| Formula | Symmetry | Method | Remark | Result |
|---|---|---|---|---|
| AgIn2Sb | No. 8 | GGA-PBEsol | - | cell volume V 188.1 Å³; number of formula units Z 2 |
| La2MoO6Zn | No. 2 | r2SCAN+U | - | unit-cell volume (10 atoms) 128.4 Å³ |
| O8Ta3Ti | No. 71 | GGA-PBEsol | - | cell volume V 273.6 Å³; number of atoms in the cell 24 |
| HfMgSc2 | No. 65 | PET-MAD-S 1.6 (machine-learned potential) | - | unit cell volume 189.4 Å³; number of formula units Z 2; volume per atom 23.68 Å³ |
| As2Bi2Hf3Ti | No. 156 | r²SCAN | - | volume of the unit cell 174.4 Å³; number of formula units Z 1 |
| AlW5 | No. 12 | r²SCAN | - | unit-cell volume 188.5 Å³; number of formula units Z 2 |
| Al2As4MgSn | No. 121 | HSE | doubtful: two programs disagree under PBEsol | unit cell volume (Z = 2) 400.3 Å³ |
| RhTaW2 | No. 225 | PET-OMat-S (machine-learned potential) | - | cell volume V 258.7 Å³; number of formula units Z 4 |